When Ag$_{4}$TiTe$_{4}$ in I$\bar{4}$2m (T/K = 300) is calculated with r2SCAN+rVV10, the lattice thermal conductivity within one 100 nm grain (a) is 0.49 W/(m K), the lattice thermal conductivity within one 100 nm grain (b) is 0.49 W/(m K) and the lattice thermal conductivity within one 100 nm grain (c) is 0.32 W/(m K).

We ran DFT (r2SCAN) on CoAl$_{2}$Cr$_{3}$S$_{8}$ in R3m (T/K = 600) and found that its lattice thermal conductivity within one 100 nm grain (a) is 3.8 W/(m K), its lattice thermal conductivity within one 100 nm grain (b) is 3.8 W/(m K) and its lattice thermal conductivity within one 100 nm grain (c) is 3.2 W/(m K).

When GdOCl in P4/nmm (at 600 K) is calculated with DFT (r2SCAN), the lattice thermal conductivity within one 100 nm grain (a) is 3.2 W/(m K), the lattice thermal conductivity within one 100 nm grain (b) is 3.2 W/(m K) and the lattice thermal conductivity within one 100 nm grain (c) is 0.68 W/(m K).

When La$_{2}$ZrS$_{5}$ in Pnma (T/K = 600) is calculated with DFT (r2SCAN), the lattice thermal conductivity within one 100 nm grain (a) is 0.82 W/(m K), the lattice thermal conductivity within one 100 nm grain (b) is 1.3 W/(m K) and the lattice thermal conductivity within one 100 nm grain (c) is 1.0 W/(m K).

When VB4O7 in Cmcm (at 300 K) is calculated with r2SCAN+U, the lattice thermal conductivity within one 100 nm grain (a) is 14 W/(m K), the lattice thermal conductivity within one 100 nm grain (b) is 12 W/(m K) and the lattice thermal conductivity within one 100 nm grain (c) is 18 W/(m K).

When chlorspodiosite (Ca$_{2}$(PO$_{4}$)Cl) (T/K = 600) is calculated with DFT (r2SCAN), the lattice thermal conductivity within one 100 nm grain (a) is 1.3 W/(m K), the lattice thermal conductivity within one 100 nm grain (b) is 2.1 W/(m K) and the lattice thermal conductivity within one 100 nm grain (c) is 1.5 W/(m K).

We ran DFT (r2SCAN) on HoSeF in Pnma (at 600 K) and found that its lattice thermal conductivity within one 100 nm grain (a) is 1.2 W/(m K), its lattice thermal conductivity within one 100 nm grain (b) is 2.6 W/(m K) and its lattice thermal conductivity within one 100 nm grain (c) is 1.4 W/(m K).

We ran DFT (r2SCAN) on CaMg$_{2}$CrN$_{4}$ in Pmn2$_{1}$ (T/K = 300) and found that its lattice thermal conductivity within one 100 nm grain (a) is 7.1 W/(m K), its lattice thermal conductivity within one 100 nm grain (b) is 4.3 W/(m K) and its lattice thermal conductivity within one 100 nm grain (c) is 6.6 W/(m K).